{"formula": "amorphous HfAlLaZrON (18.2 at.% Hf, 10.3 at.% Al, 5.9 at.% La, 5.1 at.% Zr, 40 at.% O and 20.6 at.% N)", "xc": "r2SCAN+rVV10", "remark": "a learned potential made the glass", "⟨Z*⟩ of Al [e]": 2.80, "⟨Z*⟩ of Hf [e]": 4.66, "⟨Z*⟩ of La [e]": 4.27, "⟨Z*⟩ of N [e]": -3.05, "⟨Z*⟩ of O [e]": -2.51, "⟨Z*⟩ of Zr [e]": 4.70}
{"formula": "trigonal Rb2GdTbS4", "sg": "P-3m1, #164", "xc": "hybrid DFT (HSE06)", "remark": "4f levels left out", "calculated smallest direct gap [eV]": 3.25}
{"formula": "tetragonal CaIn2Ge", "sg": "P4/mmm, #123", "xc": "DFT (r2SCAN)", "remark": "metallic, and in good metals electrons carry most of the heat", "bulk-to-shear modulus ratio": 2.13, "longitudinal speed of sound [km/s]": 3.68, "S-wave velocity VS [km/s]": 1.98, "Debye-averaged speed of sound [km/s]": 2.21, "Debye temperature TD [K]": 228, "glass limit of κ_lat [W/(m K)]": 0.51}
{"formula": "cubic MgHf2Ir", "sg": "Fm-3m, #225", "xc": "PET-OMAD-S (machine-learned potential)", "lowest ω_opt(Γ) (< 0 if imaginary) [1/cm]": 67.74}
{"formula": "trigonal AcPdBr", "sg": "P-3m1, #164", "xc": "r2SCAN+rVV10", "E_f [eV/atom]": -1.46}
{"formula": "amorphous SiNO (atomic ratio Si:N:O = 36.4:18.2:45.5)", "case": "W on the Si site (W_Si), averaged over sites", "xc": "DFT (r2SCAN)", "remark": "the same calculation in HSE06 failed its lab check in oxides; a learned potential made the glass", "(2+/+) CTL above the VBM [eV]": -0.02, "(+/0) CTL above the VBM [eV]": 1.72, "(0/-) CTL above the VBM [eV]": 2.92}
{"formula": "monoclinic MgCd2Te3", "sg": "Cc, #9", "xc": "r2SCAN+rVV10", "largest phonon frequency in the Brillouin zone [1/cm]": 266, "maximum ωLO(Γ) [1/cm]": 266, "DOS-weighted average phonon frequency ωav [1/cm]": 121, "TD derived from the average phonon frequency [K]": 232, "width of the largest phonon bandgap [1/cm]": 86, "energy of zero-point lattice vibrations [meV/atom]": 22.5}
{"formula": "tetragonal Ba2MgAg4Sn3", "sg": "P-4m2, #115", "xc": "DFT (r2SCAN)", "electron occupation of the 5p subshell per barium atom": 6.0, "normalized first moment of the occupied Ba 5p projected density of states about EF [eV]": -13.70, "electron occupation of the 4d subshell per silver atom": 9.8, "normalized first moment of the occupied Ag 4d projected density of states about EF [eV]": -5.04, "electron occupation of the 5s subshell per tin atom": 1.7, "normalized first moment of the occupied Sn 5s projected density of states about EF [eV]": -7.26}
{"formula": "rhombohedral CaTiSb(PO4)3", "sg": "R3c, #161", "xc": "DFT (r2SCAN)", "elastic stiffness C11 [GPa]": 115, "elastic stiffness C12 [GPa]": 71.3, "elastic stiffness C13 [GPa]": 56.8, "elastic stiffness C33 [GPa]": 161, "elastic stiffness C44 [GPa]": 44.0, "elastic stiffness C14 [GPa]": -9.3}
{"formula": "triclinic CaMn2(P2O7)2", "sg": "P1, #1", "xc": "r2SCAN+U and HSE06", "static εr": 7.5}
{"formula": "Fd-3m TiW(111) [bcc (111)] on Pnma Sn2S3(001)", "xc": "r2SCAN+rVV10 with HSE06 band edges", "remark": "this method failed a lab check: a barrier's change between two metals on one substrate", "Schottky barrier Φn [eV]": 0.844, "Schottky barrier Φp [eV]": 0.380}
{"formula": "orthorhombic BaUSi2O8", "sg": "Cmcm, #63", "case": "negative charge carriers (e⁻)", "xc": "r2SCAN with spin–orbit coupling", "remark": "The electrons are so heavy that they may hop rather than move in bands, which the calculation assumes", "Seebeck coefficient (1e+18 cm⁻³ doping, 300 K) [uV/K]": -792, "Seebeck coefficient (1e+19 cm⁻³ doping, 300 K) [uV/K]": -594, "Seebeck coefficient (1e+20 cm⁻³ doping, 300 K) [uV/K]": -394, "Seebeck coefficient (1e+21 cm⁻³ doping, 300 K) [uV/K]": -189}
{"formula": "hafnium zirconate", "sg": "Pc, #7", "case": "Mg-Y pair (Mg_Hf–Y_Hf), modeled as an ordered alloy", "xc": "DFT (r2SCAN)", "remark": "the host may rearrange around Mg_Hf–Y_Hf(+1); Mg_Hf–Y_Hf can rearrange into a lower defect; the host may rearrange around Mg_Hf(+1); a lower state of Mg_Hf(+1) may be missing", "association energy for Mg_Hf^+ + Y_Hf^0 → (Mg_Hf-Y_Hf)^+ (isolated defects minus complex) [eV]": 0.88}
{"formula": "FePtInO6", "sg": "P42nm", "xc": "r2SCAN with spin–orbit coupling", "magnetocrystalline anisotropy K [MJ/m³]": 8.04, "magnetocrystalline anisotropy energy [meV per magnetic atom]": 2.6}
{"formula": "tetragonal Ta4Mn5Al", "sg": "P4/mmm, #123", "xc": "DFT (r2SCAN)", "elastic stiffness C11 [GPa]": 363, "elastic stiffness C12 [GPa]": 113, "elastic stiffness C13 [GPa]": 120, "elastic stiffness C33 [GPa]": 276, "elastic stiffness C44 [GPa]": 107, "elastic stiffness C66 [GPa]": 101}
{"formula": "ReOs3", "sg": "P63/mmc", "xc": "DFT (r2SCAN)", "real part of the dielectric constant at a wavelength of 633 nm": 9.0, "Im(ε) at 633 nm": 15}